First-principles data

Calculations on Ti₂Ru₃Al [P4/mmm] with r²SCAN yield a density of states within about 0.2 eV of the Fermi level of 0.422 states/eV per atom. Calculations on BaCaMg [I4mm] (biaxial ε_∥ = +1%, (110) plane) with HSE06 yield a density of states within about 0.2 eV of the Fermi level of 0.994 states/eV per atom, a mean Fermi velocity of 3.193 10⁵ m/s, an energy relative to the unstrained cell of 0.923 meV/atom and a mean in-plane stress, positive in tension of 0.341 GPa. With MS-B86bl, we obtain for Ag₂SnP₂ [P3̄m1] a density of states within about 0.2 eV of the Fermi level of 0.393 states/eV per atom. Calculations on Co₃Ni [R3̄m] (+3% (0001) biaxial strain, out-of-plane dimension fixed) with LDA yield a density of states within about 0.2 eV of the Fermi level of 1.243 states/eV per atom, a mean Fermi velocity of 2.733 10⁵ m/s, a spin polarisation near the Fermi level of -73.19 % and a largest spin moment on one atom of 1.617 μB. With BLYP, we obtain for PtTi₄Al₅ [P4/m] (ε_[001] = +2.4%, uniaxial) a density of states within about 0.2 eV of the Fermi level of 0.608 states/eV per atom. Calculations on EuIr₃B₂ [P6/mmm] with r²SCAN yield a density of states within about 0.2 eV of the Fermi level of 0.728 states/eV per atom, a spin polarisation near the Fermi level of 74.40 % and a largest spin moment on one atom of 6.447 μB. Calculations on CaLa₂Cu [R3̄m] with PBEsol yield a density of states within about 0.2 eV of the Fermi level of 1.324 states/eV per atom, a mean Fermi velocity of 1.961 10⁵ m/s, a shear modulus (Hill average) of 7.64 GPa, a Young's modulus (Hill average) of 20.72 GPa, an elastic constant C11 of 35.88 GPa and an elastic constant C12 of 16.05 GPa. With HSE06, we obtain for the NbCo₄Al₅ (110) surface [P4/mmm] (6.0 Å thick layer) a density of states within about 0.2 eV of the Fermi level of 0.460 states/eV per atom. With PBEsol+SOC, we obtain for V₂NiPd₅ [I4/mmm] a density of states within about 0.2 eV of the Fermi level of 1.201 states/eV per atom, a largest spin moment on one atom of 1.322 μB and a largest orbital moment on one atom, in size of 0.023 μB. With WC, we obtain for Mg4PdTl [I422] a density of states within about 0.2 eV of the Fermi level of 0.363 states/eV per atom. Calculations on NbZrCGe [P6̄m2] with PBEsol yield a density of states within about 0.2 eV of the Fermi level of 0.571 states/eV per atom, a shear modulus (Hill average) of 71.48 GPa, a Young's modulus (Hill average) of 189.7 GPa, an elastic constant C11 of 234.3 GPa, an elastic constant C12 of 154.3 GPa and an elastic constant C13 of 150.6 GPa. With r²SCAN, we obtain for Ba₂In₃Sn [Cm] (keeping the Sr₂In₃Sn lattice) a density of states within about 0.2 eV of the Fermi level of 0.385 states/eV per atom, a Drude plasma energy (mean over directions) of 2.426 eV and a resistivity times mean free path, ρλ (mean over directions) of 38.55 10⁻¹⁶ Ω m². With MS-B86bl, we obtain for NbBSe [R3̄m] a density of states within about 0.2 eV of the Fermi level of 0.225 states/eV per atom. With HSE06, we obtain for Fe₂Co [P3̄m1] a density of states within about 0.2 eV of the Fermi level of 0.301 states/eV per atom, a spin polarisation near the Fermi level of -31.66 % and a largest spin moment on one atom of 2.994 μB. With PBEsol, we obtain for Sc2SiTe [R-3m] (+2% biaxial strain in the (10-10) plane, other dimensions held) a density of states within about 0.2 eV of the Fermi level of 0.221 states/eV per atom, a mean Fermi velocity of 5.423 10⁵ m/s, an energy relative to the unstrained cell of 9.275 meV/atom and a mean in-plane stress, positive in tension of 3.186 GPa. With LDA+SOC, we obtain for B1 HfC (+3% (111) biaxial strain, out-of-plane dimension fixed) a density of states within about 0.2 eV of the Fermi level of 0.151 states/eV per atom and a mean Fermi velocity of 5.459 10⁵ m/s. Calculations on Ta₂N [P3̄1m] (ε_[11̄00] = -2.4%, uniaxial) with rev-vdW-DF2 yield a density of states within about 0.2 eV of the Fermi level of 0.356 states/eV per atom. Calculations on TiPt7 [I4/mmm] with LDA yield a density of states within about 0.2 eV of the Fermi level of 0.952 states/eV per atom. With PBEsol, we obtain for CoPd₂PtTe₆ [R3̄] a density of states within about 0.2 eV of the Fermi level of 0.480 states/eV per atom. With SOGGA, we obtain for Ca₃Sn [P6₃/mmc] a density of states within about 0.2 eV of the Fermi level of 0.343 states/eV per atom. Calculations on FeB-type HfSi (P = 7.5 GPa) with r²SCAN yield a density of states within about 0.2 eV of the Fermi level of 0.198 states/eV per atom. Calculations on A15 Ta₃Au [Pm3̄n] (biaxial ε_∥ = +0.5%, (001) plane) with r2SCAN+SOC yield a density of states within about 0.2 eV of the Fermi level of 1.287 states/eV per atom, an energy relative to the unstrained cell of 1.256 meV/atom and a mean in-plane stress, positive in tension of 2.305 GPa. With r²SCAN, we obtain for NiAuPd₃Ga [P6̄m2] a density of states within about 0.2 eV of the Fermi level of 0.482 states/eV per atom. With r2SCAN-L, we obtain for YCoGeSi [Cmcm] a density of states within about 0.2 eV of the Fermi level of 0.465 states/eV per atom. Calculations on PtAg₅ [P4/mmm] with PBEsol yield a density of states within about 0.2 eV of the Fermi level of 0.341 states/eV per atom, a Drude plasma energy (mean over directions) of 7.463 eV, a Drude plasma energy (in the basal plane) of 7.780 eV, a Drude plasma energy (along c) of 6.784 eV, a resistivity times mean free path, ρλ (mean over directions) of 9.338 10⁻¹⁶ Ω m² and a resistivity times mean free path, ρλ (in the basal plane) of 8.345 10⁻¹⁶ Ω m². With HSE06, we obtain for the Ba₂RhNi₂ (101̄0) surface [R3̄m] (3.7 Å thick layer) (remark: doubtful: a label or description may not fit the structure that was computed) a density of states within about 0.2 eV of the Fermi level of 0.458 states/eV per atom, a spin polarisation near the Fermi level of 27.76 % and a largest spin moment on one atom of 0.988 μB. With HISS, we obtain for Rh₅Sn₃ [Cmmm] a density of states within about 0.2 eV of the Fermi level of 0.349 states/eV per atom. With r2SCAN+D3(BJ), we obtain for the Mg₂Rh₆C (111) surface [Fm3̄m] (9.0 Å thick layer) a density of states within about 0.2 eV of the Fermi level of 0.683 states/eV per atom. With PBEsol, we obtain for Re5Ga [Cmmm] a density of states within about 0.2 eV of the Fermi level of 0.950 states/eV per atom, a shear modulus (Hill average) of 78.87 GPa, a Young's modulus (Hill average) of 218.8 GPa, a Poisson's ratio (Hill average) of 0.387, a longitudinal speed of sound in a polycrystal of 4.737 km/s and a transverse speed of sound in a polycrystal of 2.033 km/s. With MS-B86bl, we obtain for Ti₅V₂ [I4/mmm] a density of states within about 0.2 eV of the Fermi level of 1.647 states/eV per atom. With r²SCAN, we obtain for a (001)-oriented slab of MgScNi (~8 Å thick, indexed on the ordered crystal's axes, outermost Mg replaced by Cd) a density of states within about 0.2 eV of the Fermi level of 0.821 states/eV per atom. With LDA, we obtain for IrO2 [P42/mnm] (+1% uniaxial strain along [100]) a density of states within about 0.2 eV of the Fermi level of 0.470 states/eV per atom, an energy relative to the unstrained cell of 0.266 meV/atom and a uniaxial stress, positive in tension of 0.875 GPa.